DFT results

With r2SCAN, we obtain for AlCr₂W (space group Fm3̄m) a states at the Fermi level of 0.088 per eV per atom. Calculations on CdMgSSe (space group R3m) (+1.5% axial strain in the [0001] direction) with HSE06 yield a mean transverse strain of -0.424 %. With r2SCAN+rVV10, we obtain for the (10-10) surface of Li2Co3NbO8 (space group P63mc) a surface semilocal electron affinity of 3.55 eV and a surface semilocal ionisation energy of 4.96 eV. Calculations on Rh3Bi12Cl2 (space group Fddd) with r2SCAN+rVV10 yield an electrons per atom (filled shells, Rh 4d) of 8.4, a band centre from the Fermi level (filled shells, Rh 4d) of -2.61 eV, an electrons per atom (filled shells, Bi 6s) of 1.9, a band centre from the Fermi level (filled shells, Bi 6s) of -10.84 eV, an electrons per atom (filled shells, Bi 6p) of 2.9 and a band centre from the Fermi level (filled shells, Bi 6p) of -3.00 eV. Calculations on Mg on Cu's site in CuHg2InS4 (space group Pmn21) with r2SCAN with HSE06 band edges yield a transition level above valence band (+1/0) of 0.72 eV and a transition level below conduction band (+1/0) of 0.00 eV. Calculations on CsNb4Br11 (space group Pmma) with r2SCAN+rVV10 yield an elastic constant (C44) of 6.3 GPa, an elastic constant (C55) of 15.2 GPa and an elastic constant (C66) of 28.3 GPa. With r2SCAN, we obtain for the (011̄2) surface of AlMn₃Hf₂ (space group R3̄m) a surface energy of 2.15 J/m2. With r2SCAN+rVV10, we obtain for PtTe5 (space group P2/m) an elastic constant (C11) of 60.3 GPa, an elastic constant (C12) of 42.5 GPa, an elastic constant (C13) of 22.4 GPa, an elastic constant (C22) of 118 GPa, an elastic constant (C23) of 27.0 GPa and an elastic constant (C33) of 57.6 GPa.